Q: What does r2SCAN + SOC give for CB electrons in GeHg2P4Si (No. 82)?
A: The Seebeck coefficient at 300 K (doping 1e+18 per cm³) is -273 μV/K, the Seebeck coefficient at 300 K (doping 1e+19 per cm³) is -154 μV/K and the Seebeck coefficient at 300 K (doping 1e+20 per cm³) is -63 μV/K.

Q: What does r2SCAN + SOC give for holes in RbSn2(PO4)3 (R-3) (remark: The holes are so heavy that they may hop rather than move in bands, which the calculation assumes)?
A: The Seebeck coefficient at 300 K (doping 1e+18 per cm³) is 787 μV/K, the Seebeck coefficient at 300 K (doping 1e+19 per cm³) is 589 μV/K, the Seebeck coefficient at 300 K (doping 1e+20 per cm³) is 390 μV/K and the Seebeck coefficient at 300 K (doping 1e+21 per cm³) is 188 μV/K.